Pd2Co3 (space group I4/mmm) / SevenNet-0 (machine-learned potential) / cell volume 128.2 Å³ / number of formula units Z 2 / volume per atom 12.82 Å³
monoclinic Ga2O5Ta (space group #14) / r2SCAN / cell volume 761.6 Å³ / number of formula units Z 8
CaB2GeO6 (space group R-3) / r2SCAN / cell volume (hexagonal axes) 300.1 Å³ / number of formula units Z 3
orthorhombic Ba2Bi2Mg (space group #72) / r2SCAN / cell volume 795.1 Å³ / number of formula units Z 4 / volume per atom 39.76 Å³
filled skutterudite P12PrRu4 / r2SCAN+D3 / cell volume (34 atoms) 519.9 Å³ / volume per atom 15.29 Å³
monoclinic AgPt4 (space group #12) / HSE06 / cell volume 154.9 Å³ / number of atoms in the cell 10
trigonal Al2InN3 (space group #156) / PET-OMat-S (machine-learned potential) / cell volume 74.09 Å³ / number of atoms in the cell 6
Hf2TeO6 (space group Aea2) / r2SCAN / cell volume (Z = 4) 446.8 Å³ / volume per atom 12.41 Å³
orthorhombic CoHK2O5V (space group #40) / r2SCAN+U / cell volume (Z = 4) 668.4 Å³
rhombohedral IrNi2Sc4Zn (space group #166) / PBEsol / cell volume (hexagonal axes) 389.6 Å³ / number of formula units Z 3
orthorhombic LiO4ScTi (space group #74) / r2SCAN+U / cell volume (Z = 4) 317.2 Å³ / volume per atom 11.33 Å³
tetragonal ordered Zr0.5Ti1.5Mn (space group #123) / PET-OMat-S (machine-learned potential) / cell volume (6 atoms) 93.23 Å³
cubic IrW3 (space group #223) / r2SCAN / cell volume (Z = 2) 124.9 Å³
cubic double perovskite O6Pb2ScTa / PBEsol / cell volume (40 atoms) 533.3 Å³ / volume per atom 13.33 Å³
grattarolaite (Fe3O7P) / r2SCAN / cell volume (hexagonal axes) 380.2 Å³ / number of formula units Z 3
monoclinic Ag16In15S16Se16Y (space group #5) / HSEsol / cell volume 3273 Å³ / number of formula units Z 2 / volume per atom 25.57 Å³
MgZn2-type Al2Hf / PBEsol / cell volume 203.0 Å³ / number of formula units Z 4 / volume per atom 16.92 Å³
monoclinic SSe2Sn4Te (space group #6) / rev-vdW-DF2 / cell volume 225.8 Å³ / number of formula units Z 1
tetragonal BaCl4CsTl (space group #139) / r2SCAN / cell volume (Z = 4) 905.2 Å³
tetragonal PbTa2 (space group #139) / MS2 / cell volume (6 atoms) 116.4 Å³ / volume per atom 19.39 Å³
Sr2FeIr4Ge3 (space group P-4m2) / r2SCAN / cell volume 186.3 Å³ / number of formula units Z 1 / volume per atom 18.63 Å³
rhombohedral BrPZn2 (space group #166) / MACE-MPA-0 (machine-learned potential) / cell volume (hexagonal axes) 237.5 Å³ / number of formula units Z 3 / volume per atom 19.79 Å³
trigonal S2Se3Sn3Te (space group #156) / r2SCAN+rVV10 / cell volume 235.6 Å³ / number of formula units Z 1
L12 ScAl3 (space group Pm-3m) / PBEsol / cell volume (4 atoms) 67.56 Å³